According to r2SCAN meta-GGA, As1 Mo2 S2 [P21/m, monoclinic] has a worst-axis ρ_0λ of 100 ×10⁻¹⁶ Ω m².

At the r2SCAN meta-GGA level, Ag2 As1 S4 Sb1 [Imma, orthorhombic] shows a bulk elastic modulus of 75 GPa.